Simulation summary

r²SCAN gives the (100) surface of ScFe4Al (space group F-43m) (ending in half a plane of Sc over 2 Fe) a surface energy σ of 2.12 J/m2.
r2SCAN+rVV10 gives yttrium dihydride (111)/InGaO₃(0001) (remark: this method failed a lab check: work of separation) a work of separation of 2.11 J/m2.
r²SCAN predicts that Rh₁₂Mg₂B₇ (space group P6̄, No. 174) has an absorption cross section per unit volume of a small sphere in water from 400 to 700 nm of 15 μm²/μm³ and an absorption cross section per unit volume of a small sphere in water from 700 to 1350 nm of 3.9 μm²/μm³.
r2SCAN+D3(BJ) gives ZnHgMg₂TeSe₃ (space group Pmm2, No. 25) a m_e* of 0.15 m_0.
r²SCAN predicts that Tc₂Sc (space group Fd3̄m, No. 227) has a mean atomic volume of 16.8 Å³ per atom.
r2SCAN with HSE06 band edges gives Zr3Ir on 6H-SiC(0001) (remark: this method failed its lab check) a Φ_Bn of 0.59 eV and a Φ_Bp of 2.32 eV.
r²SCAN gives TiNdLiO₄ (space group P4/nmm, No. 129) a mean LO phonon frequency ω_LO of 77 meV.
r2SCAN+U+rVV10 predicts that TiMgTlCl₆ (space group Cc, No. 9) has a Ti-site μ_spin magnitude (incl. SOC) of 0.84 Bohr magnetons and a total spin moment M_spin with spin–orbit coupling (SOC) of 1.00 μB per formula unit.
r2SCAN+U gives MnMoF6 (space group R-3) a Curie temperature of 40 K, a mean-field critical temperature of 56 K, a Curie–Weiss temperature of -41 K, a magnon energy bandwidth of 15 meV, a stiffness constant D in the magnon dispersion E = Dq² of 46 meV Å² and an exchange stiffness of 0.49 pJ/m.
r²SCAN gives LaMg2Au4Al (space group R-3m) a ħω_p of 4.98 eV, a square root of the mean-square Fermi velocity of 7.02 ×10⁵ m/s, a ρλ of 14.9 ×10⁻¹⁶ Ω m², a minimum plasma energy ħω_p of 4.08 eV, a highest plasma frequency ω_p in any direction of 5.37 eV and a ρλ product along the best axis of 13.1 ×10⁻¹⁶ Ω m².
r²SCAN predicts that Ba₆STeSe₄ (space group C2/m, No. 12) has a softest optical mode frequency at q = 0 (negative if unstable) of 61.86 cm^-1, a ⟨ε_∞⟩ of 4.811 and a mean long-wavelength refractive index of 2.193.
r2SCAN + SOC gives n-type carriers in SnPdAg₂F₈ (space group P1̄, No. 2) (remark: The undoped crystal's own electrons and holes change the coefficient by 10 μV/K or more up to 10¹⁸ per cm³ at 900 K, and the second set's often at heavier doping and lower temperature too. Those values hang on the gap, and on giving electrons and holes the same relaxation time. r2SCAN usually makes a gap too narrow. HSE06 gives these bands a gap of 2.94 eV) a Seebeck coefficient at 300 K and a carrier concentration of 1e+18 cm⁻³ of -723 μV/K, a Seebeck coefficient at 300 K and a carrier concentration of 1e+19 cm⁻³ of -524 μV/K, a Seebeck coefficient at 300 K and a carrier concentration of 1e+20 cm⁻³ of -326 μV/K and a Seebeck coefficient at 300 K and a carrier concentration of 1e+21 cm⁻³ of -134 μV/K.